formula & space group & method & result \\
\hline
Ga3SiCN3 & Pm & DFT-PBEsol & volume of the conventional unit cell 88.24 Å³; number of atoms in the cell 8; volume per atom 11.03 Å³ \\
Br2HLa & No. 194 & r2SCAN+D3(BJ) & volume of the conventional unit cell (Z = 2) 203.2 Å³ \\
CaGe3Ir & No. 107 & DFT-r2SCAN & volume of the conventional unit cell 194.8 Å³; number of formula units Z 2 \\
PdV5 & No. 123 & MEAM (force field) & volume of the conventional unit cell 84.77 Å³; number of formula units Z 1 \\
S3SeTiW & No. 156 & PBE+D3(BJ) & volume of the conventional unit cell (12 atoms) 220.8 Å³ \\
ZnSiSb2 & I-42d & DFT-r2SCAN & volume of the conventional unit cell (16 atoms) 439.3 Å³; volume per atom 27.46 Å³ \\
Lu4CS3 & I4/mmm & optB86b-vdW & volume of the conventional unit cell 292.0 Å³; number of formula units Z 2 \\
Pt2Mo-type MoNi2 & Immm & DFT-r2SCAN & volume of the conventional unit cell 72.12 Å³; number of atoms in the cell 6; volume per atom 12.02 Å³ \\
Mg2O4Pb & No. 62 & DFT-r2SCAN & volume of the conventional unit cell (Z = 4) 332.4 Å³ \\
BeLa2SSb2 & No. 187 & PET-OMat-S (machine-learned potential) & volume of the conventional unit cell 209.1 Å³; number of atoms in the cell 6 \\
C2Li2MgO6 & No. 148 & DFT-r2SCAN & volume of the conventional unit cell (hexagonal axes) 299.6 Å³; number of atoms in the cell 33; volume per atom 9.080 Å³ \\
zinc-blende GaSb & F-43m & DFT (LDA) & volume of the conventional unit cell 222.1 Å³; number of atoms in the cell 8 \\
AsCuNa2 & No. 63 & r2SCAN+rVV10 & volume of the conventional unit cell 325.9 Å³; number of atoms in the cell 16 \\
RuPd3Si2Ge2 & Pm & PET-MAD-S 1.6 (machine-learned potential) & volume of the conventional unit cell (Z = 1) 120.5 Å³ \\
MoS4V & No. 187 & PBE+D3(BJ) & volume of the conventional unit cell (6 atoms) 101.4 Å³ \\
AuBa2Bi & No. 225 & r2SCAN+rVV10 & volume of the conventional unit cell (16 atoms) 567.4 Å³ \\
Nb4S8Sc & No. 194 & DFT-r2SCAN & volume of the conventional unit cell 503.6 Å³; number of formula units Z 2 \\
AuCu3In5Sn3 & No. 8 & DFT-PBEsol & volume of the conventional unit cell 519.0 Å³; number of formula units Z 2 \\
T′-lanthanum cuprate & No. 139 & MACE-MPA-0 (machine-learned potential) & volume of the conventional unit cell (14 atoms) 205.4 Å³ \\
AuGa3Zr2 & No. 166 & DFT-r2SCAN & volume of the conventional unit cell (hexagonal axes) 313.9 Å³; number of atoms in the cell 18; volume per atom 17.44 Å³ \\
GaSe3Sn & No. 162 & r2SCAN+rVV10 & volume of the conventional unit cell (10 atoms) 258.8 Å³ \\
BeMgS4Zn2 & No. 121 & DFT-PBEsol & volume of the conventional unit cell (Z = 2) 297.0 Å³; volume per atom 18.56 Å³ \\
Ni2PdTe6 & No. 162 & r2SCAN+rVV10 & volume of the conventional unit cell 209.6 Å³; number of formula units Z 1 \\
NbTi & No. 65 & WC & volume of the conventional unit cell (Z = 2) 67.77 Å³ \\